{"compound": "orthorhombic Sn2GaZn2Ag7", "space_group": "Cmmm", "method": "r²SCAN", "Fermi-level density of states g(EF) in the presence of SOC [per eV per atom]": 0.32}